Mg3La on ZnTe(001)
functional: r²SCAN with HSE06 band edges
remark: this method failed its lab check
electron barrier: 0.41 eV
hole barrier: 1.55 eV

NdZn (111) (Pm-3m) contact on BaMg2P2 (0001) (P-3m1)
functional: r²SCAN+rVV10 with HSE06 band edges
remark: this method failed a lab check: a barrier's change between two metals on one substrate; 4f levels left out
electron barrier: 0.0558 eV
hole barrier: 1.70 eV

AlPO4/GaN heterojunction
functional: r²SCAN with hybrid band edges
remark: a learned potential made the glass; this method failed a lab check: barrier for electrons
electron barrier: 4.08 eV

Pt (111) (Fm-3m) contact on YN (100) (Fm-3m)
functional: r²SCAN+rVV10 with HSE06 band edges
remark: this method failed a lab check: a barrier's change between two metals on one substrate
electron barrier: 0.160 eV
hole barrier: 0.905 eV

MoO2 (010) (P21/c) contact on ZrO2 (111) (Fm-3m)
functional: r²SCAN+rVV10 with HSE06 band edges
remark: this method failed a lab check: a barrier's change between two metals on one substrate
electron barrier: 2.19 eV
hole barrier: 2.81 eV

Pd(111) on ZnO(10−10) (wurtzite structure)
functional: r²SCAN+rVV10 with HSE06 band edges
electron barrier: 0.65 eV
experiment: Pd on ZnO: Schottky barrier for electrons = 0.68 eV (nonpolar face, vacuum-cleaved, internal photoemission)

TiSi/Si (001) metal-semiconductor junction, with interfacial P
functional: r²SCAN with HSE06 band edges
remark: this method failed its lab check
electron barrier: 0.45 eV
hole barrier: 0.66 eV

Pd5B2 (100) (C2/c) contact on MoSe2 (0001) (P63/mmc)
functional: r²SCAN+rVV10 with HSE06 band edges
remark: this method failed a lab check: a barrier's change between two metals on one substrate
electron barrier: 0.55 eV
hole barrier: 0.85 eV

VNi3/ZnTe (001) metal-semiconductor junction
functional: r²SCAN with HSE06 band edges
remark: this method failed its lab check
electron barrier: 1.32 eV
hole barrier: 0.64 eV

Fm-3m CoSi2(111) on Fm-3m CaO(100)
functional: r²SCAN+rVV10 with HSE06 band edges
remark: this method failed a lab check: a barrier's change between two metals on one substrate
electron barrier: 1.81 eV
hole barrier: 3.50 eV

P63/mcm Hf5Si3(10-10) on P63mc AlN(11-20)
functional: r²SCAN+rVV10 with HSE06 band edges
remark: this method failed a lab check: a barrier's change between two metals on one substrate
electron barrier: 2.30 eV
hole barrier: 3.35 eV

ZrC/α-Ga2O3 (0001) metal-semiconductor junction
functional: r²SCAN with HSE06 band edges
remark: this method failed its lab check
electron barrier: -0.25 eV
hole barrier: 4.88 eV